Calculated properties

r2SCAN predicts that cubic Rh2Zn11 (space group I-43m) has a distance to the convex hull of 0.0 meV/atom, a cohesive energy of the solid of 2.36 eV atom⁻¹, an electronic density of states at the Fermi level N(E_F) of 0.28 per eV per atom, an unenhanced Sommerfeld coefficient γ of 8.6 mJ/(mol K²) and a theoretical density of 8.47 g/cm3.